First-principles data

BaYCuS₂Te [Cmcm, #63] was studied in PET-OMAD-S (machine-learned potential), where its unit cell volume equals 632.0 Å³, its number of formula units Z equals 4 and its volume per atom equals 26.33 Å³. Within r2SCAN, TiNbO₄ [P2₁, #4] is found to have a unit cell volume of 123.6 Å³ and a number of formula units Z of 2. Within r2SCAN, TiNbPt₂ [P4/mmm, #123] is found to have a unit cell volume of 62.80 Å³ and a number of formula units Z of 1. Within SG4, InGeP [P3m1, #156] is found to have a unit cell volume of 146.6 Å³, a number of atoms in the cell of 6 and a volume per atom of 24.44 Å³. Ti₃Sn [I4/mmm, #139] was studied in HISS, where its volume of the conventional unit cell (Z = 2) equals 141.5 Å³ and its volume per atom equals 17.69 Å³. Within r2SCAN, Lu₂HgF₈ [Cm, #8] is found to have a unit cell volume of 273.5 Å³ and a number of atoms in the cell of 22. Within r2SCAN+U, KBaTiOsO₆ [P4/nmm, #129] is found to have a unit cell volume of 249.6 Å³ and a number of formula units Z of 2. Within HSE06+D3, C₈H₄N₂O₂ [P2₁/c, #14] is found to have a volume of the unit cell (32 atoms) of 345.3 Å³. LiTi₂In [I4/mmm, #139] was studied in r2SCAN, where its cell volume equals 142.2 Å³, its number of formula units Z equals 2 and its volume per atom equals 17.77 Å³. In3Sr [P63/mmc] was studied in PBE+D3, where its unit cell volume (Z = 2) equals 229.7 Å³. Within PET-OMat-S (machine-learned potential), Ge₂Sb₂Te₅ [Cm, #8] is found to have a unit cell volume (18 atoms) of 581.1 Å³ and a volume per atom of 32.28 Å³. Cd₅S₄Se [R3m, #160] was studied in mBEEF, where its unit-cell volume (hexagonal axes) equals 794.5 Å³ and its number of formula units Z equals 3. Ti₂Ru [I4/mmm, #139] was studied in PBEsol, where its conventional cell volume (Z = 2) equals 88.71 Å³ and its volume per atom equals 14.78 Å³. YZrCu₂Al₂ [P-6m2, #187] was studied in r2SCAN, where its volume of the unit cell equals 110.4 Å³, its number of formula units Z equals 1 and its volume per atom equals 18.40 Å³. Within r2SCAN+U, LiSr₆La₂V₃O₁₆ [Cm, #8] is found to have a unit cell volume of 740.9 Å³, a number of formula units Z of 2 and a volume per atom of 13.23 Å³. Zr₄P₃O [Cmmm, #65] was studied in SevenNet-l3i5 (machine-learned potential), where its unit cell volume (16 atoms) equals 277.8 Å³.